DFT results

Compound & Space group & System & Functional & Remark & Trap level E$_t$ − E$_v$ (+4/+5) [eV] \\
\hline
monoclinic HfO$_2$ & P2$_1$/c & N incorporated on the O sublattice neighboring Lu incorporated on the Hf sublattice ($\mathrm{N_{O}}$–$\mathrm{Lu_{Hf}}$) & PBE0 & the host may rearrange around Lu_Hf–N_O(+5); Lu_Hf–N_O(+5) may not be converged; the host may rearrange around Lu_Hf–N_O(+4) & 0.76 \\